First-principles data

At the r2SCAN+rVV10 level, a film of cubic Au(100) on tetragonal ZnF2(110) shows a shortest distance across the interface of 2.45 angstrom and a dipole-induced potential shift at the interface of -0.345 eV.
At the HSE06+D3 level, Pb2SnO4 in Pbam shows a calculated E_gap of 3.14 eV.